First-principles data

| crystal | symmetry | system | functional | result |
|---|---|---|---|---|
| LuNi4B | P6/mmm | - | r2SCAN | density of states at the Fermi level 0.39 per eV per atom |
| W3Pt | Pm-3n | in the Nb3Pt lattice | HSE06 | calculated bandgap energy 0.0 eV |